{"compound": "Na2InBS4", "space_group": "I-4, No. 82", "method": "optPBE-vdW", "mean atomic volume [A^3/atom]": 22.0}